We ran HSE06 hybrid DFT on tetragonal Fe2 Ge1 in I4/mmm, tetragonal and found that its total spin moment is 5.72 μB per formula unit. When hexagonal Gd1 H1 S1 in P-6m2, hexagonal is calculated with DD-r2SCANH (remark: other calculations of this phase find no net moment), the total spin moment is 7.00 μB/formula unit.